Calculated properties

r²SCAN+rVV10 gives gallium sesquisulfide (I41md) a mean Bader charge (Ga) of 1.30 e and a mean Bader charge (S) of -0.87 e.
mTASK predicts that O8SiSn3 (Immm) has a hole mass (harmonic mean over directions) of 1.420 m_e.
DFT (r2SCAN) predicts that Au3Pt (I4/mmm) has an absorption of a small sphere in water (400 to 700 nm) of 20 μm²/μm³ and an absorption of a small sphere in water (700 to 1350 nm) of 5.0 μm²/μm³.
r²SCAN+rVV10 predicts that Bi5La8Si (I-4) has a nearest neighbours (La–Si) of 3.05 Å and a nearest neighbours (La–Bi) of 3.25 Å.
DFT (r2SCAN) gives BiNa3O3 (I-43m) an electrons per atom (filled shells, Bi 6s) of 1.4, a band centre from the valence band top (filled shells, Bi 6s) of -8.15 eV, an electrons per atom (filled shells, Bi 6p) of 1.8, a band centre from the valence band top (filled shells, Bi 6p) of -2.64 eV, an electrons per atom (filled shells, O 2p) of 5.2 and a band centre from the valence band top (filled shells, O 2p) of -1.36 eV.
r²SCAN+rVV10 predicts that BF7Sn2 (Pnma) (remark: without LO-TO splitting) has a top optical phonon of 1072 cm-1.
DFT (r2SCAN) predicts that Ba2InO6Pt (Fm-3m) has a shear modulus of 80.2 GPa, a Young's modulus of 205 GPa, a Poisson ratio of 0.28, a density of 8.08 g/cm³, a hydrostatic bulk modulus of 154 GPa and a universal anisotropy index of 0.04.
DFT (r2SCAN) predicts that Zr3NiPtCuAl3 (P-6) (remark: metallic, and in good metals electrons carry most of the heat) has an electronic thermal conductivity by Wiedemann Franz at 300 K of 14 W/(m K), a bulk over shear modulus of 2.07, a longitudinal sound speed of 5.72 km/s, a transverse sound speed of 3.10 km/s, a mean sound speed of 3.46 km/s, a Debye temperature of 403 K and a minimum lattice thermal conductivity of 1.0 W/(m K).
DFT (r2SCAN) predicts that AuBa3Sr (Pm-3m) has an energy of formation of -0.33 eV/atom.
hybrid DFT (HSE06) predicts that Br8Hg2KSn (P-1) has a sizes of the largest moments within atomic spheres (Sn) of 0.23 μB and a sizes of the largest moments within atomic spheres (Br) of 0.13 μB.
rVV10 gives Ag2F6Te (R-3) (remark: doubtful) a hole mass (harmonic mean over directions) of 5.793 m_e.
HSE06+D3(BJ) predicts that 1T-titanium(IV) sulfide (+1% uniaxial strain along [0001]) has a theoretical smallest direct gap of 1.150 eV.